First-principles data

r2SCAN run on Sr2CdTcO6 (P-1) finished: total magnetic moment = 1.0 μB/formula unit
LDA run on Co3Cu (C2/m, monoclinic) (remark: another spin order may be lower) finished: total magnetic moment = 4.49 μB/formula unit
r2SCAN run on CaCu5-type ThNi5 finished: total magnetic moment = 1.36 μB/formula unit
PBE run on Fe2PtPd (Pmmm) (remark: another spin order may be lower) finished: total magnetic moment = 6.48 μB/formula unit
PBEsol run on Rb2MgCrH6 (P-3m1) (remark: another spin order may be lower) finished: total magnetic moment = 2.0 μB/formula unit
r2SCAN run on Ni4SnP3 (Pmn2_1, orthorhombic) finished: total magnetic moment = 0.00 μB/formula unit
HSEsol run on Ga16Al16BiAs31 (Fmm2, orthorhombic) finished: total magnetic moment = 0.00 μB/formula unit
r2SCAN run on Cs3MgCl5 (I4/mcm) finished: total magnetic moment = 0.00 μB/formula unit
r2SCAN run on SrCaSi (Pnma, orthorhombic) finished: total magnetic moment = 0.00 μB/formula unit
PBEsol run on Sc2GaN (P63/mmc) finished: total magnetic moment = 0.00 μB/formula unit
r²SCAN+rVV10 run on KBaBiSb2 (Imm2, orthorhombic) finished: total magnetic moment = 0.00 μB/formula unit
r2SCAN run on FeRuGa (Amm2, orthorhombic) (remark: another spin order may be lower) finished: total magnetic moment = 3.26 μB/formula unit
HSE03 run on Mn3CdGe2 (P6/mmm, hexagonal) (remark: another spin order may be lower) finished: total magnetic moment = 9.66 μB/formula unit
mBEEF run on RuCo2Ag (P3m1) (remark: another spin order may be lower) finished: total magnetic moment = 3.29 μB/formula unit
r2SCAN run on Ruddlesden-Popper K3Ni2F7 finished: total magnetic moment = 0.00 μB/formula unit
r²SCAN+U run on LiNi2VO4 (P-1, triclinic) finished: total magnetic moment = 0.00 μB/formula unit
r2SCAN run on InP finished: total magnetic moment = 0.00 μB/formula unit
HSE06 run on tetragonal spinel LiZnNbO4 finished: total magnetic moment = 0.00 μB/formula unit
r²SCAN+D4 run on (C4H4N2)(CNBr)2 (C2/m, monoclinic) finished: total magnetic moment = 0.00 μB/formula unit
r2SCAN run on PtS (P4_2/m, tetragonal) finished: total magnetic moment = 0.00 μB/formula unit
r²SCAN+U run on guyanaite (CrO(OH)) (Pmn2_1, orthorhombic) finished: total magnetic moment = 0.00 μB/formula unit
PBEsol run on IrTl2BiO8 (Cmmm, orthorhombic) (remark: another spin order may be lower) finished: total magnetic moment = 1.16 μB/formula unit
PBE+U run on GdMoO4Br (P-1, triclinic) (remark: other calculations of this phase find no net moment) finished: total magnetic moment = 7.0 μB/formula unit
PBE+U run on Li2CuMoWO8 (P1, triclinic) (remark: another spin order may be lower) finished: total magnetic moment = 1.00 μB/formula unit
rev-vdW-DF2 run on kappa-Fe3AlC finished: total magnetic moment = 3.00 μB/formula unit
WC run on Fe6PtPd (Fm-3m) (remark: another spin order may be lower) finished: total magnetic moment = 16.63 μB/formula unit
r2SCAN run on Li3MnZr2Se6 (C2/m) finished: total magnetic moment = 0.00 μB/formula unit
PBE run on SrRu2O6 (P-31m, trigonal) finished: total magnetic moment = 0.00 μB/formula unit
r²SCAN+D4 run on CH3NCl5 (P-3, trigonal) finished: total magnetic moment = 0.00 μB/formula unit
r2SCAN run on MnPd5Sb (P4/mmm, tetragonal) finished: total magnetic moment = 4.62 μB/formula unit
LDA run on Sr2ZrRuO6 (I4/m, tetragonal) (remark: another spin order may be lower) finished: total magnetic moment = 1.99 μB/formula unit
vdW-DF3-opt2 run on NaYbS2 (R-3m, rhombohedral) (remark: in its own antiferromagnetic order) finished: total magnetic moment = 0.00 μB/formula unit